r2SCAN+rVV10 with HSE06 band edges predicts that cubic PbS (100) with an orthorhombic ZrGe$_2$ (010) overlayer (remark: this method failed a lab check: a barrier's change between two metals on one substrate) has a hole barrier of 0.508 eV.

r2SCAN with HSE06 band edges gives a crystalline MoTiN$_2$ electrode on a-Al$_2$O$_3$, with 7 O/nm² at the interface (remark: a learned potential made the glass; doubtful) a hole barrier of 2.478 eV.

r2SCAN with HSE06 band edges predicts that a Ta$_3$Ni electrode on a-Al$_2$O$_3$ (remark: a learned potential made the glass; doubtful) has a hole barrier of 4.342 eV.

r2SCAN with HSE06 band edges gives a crystalline Ti electrode on a-Al$_2$O$_3$, with 2 O/nm² at the interface (remark: a learned potential made the glass; doubtful) a hole barrier of 4.729 eV.

r2SCAN with hybrid band edges predicts that 4H-SiC covered by a-Al$_{0.6}$Ti$_{0.4}$O$_{1.7}$ (remark: a learned potential made the glass) has a hole barrier of 2.567 eV.

r2SCAN with HSE06 band edges gives Fe3Hf on amorphous Al2O3 (remark: a learned potential made the glass; doubtful) a hole barrier of 4.457 eV.

r2SCAN with hybrid band edges predicts that GaN covered by a-Al$_{0.7}$Si$_{0.3}$O$_{1.65}$ (remark: a learned potential made the glass) has a hole barrier of 1.39 eV.

r2SCAN with HSE06 band edges gives a crystalline Ti$_3$W electrode on a-HfO$_2$, with 4.5 O/nm² at the interface (remark: a learned potential made the glass; doubtful) a hole barrier of 4.136 eV.

r2SCAN+rVV10 with HSE06 band edges gives P-6m2 TaN(10-10) on I4/mmm Bi2O2Te(112) (remark: this method failed a lab check: a barrier's change between two metals on one substrate) a hole barrier of 0.05 eV.

r2SCAN with HSE06 band edges predicts that an Ir$_3$Fe electrode on a-ZrO$_2$ (remark: a learned potential made the glass; doubtful) has a hole barrier of 3.17 eV.

r2SCAN with HSE06 band edges predicts that a BaMo electrode on a-HfO$_2$ (remark: a learned potential made the glass; doubtful) has a hole barrier of 4.56 eV.

r2SCAN with HSE06 band edges predicts that a crystalline Mo$_3$AlN$_4$ electrode on a-ZrO$_2$, with 2 O/nm² at the interface (remark: a learned potential made the glass; doubtful) has a hole barrier of 3.78 eV.

r2SCAN with HSE06 band edges predicts that a Cu electrode on a-SiO$_2$ (remark: a learned potential made the glass; doubtful) has a hole barrier of 5.07 eV.

r2SCAN with HSE06 band edges gives a Ni$_3$Ta electrode on a-HfO$_2$ (remark: a learned potential made the glass; doubtful) a hole barrier of 3.79 eV.

r2SCAN with HSE06 band edges gives a largely disordered Ir$_3$Lu electrode on a-ZrO$_2$ (remark: a learned potential made the glass; doubtful) a hole barrier of 3.444 eV.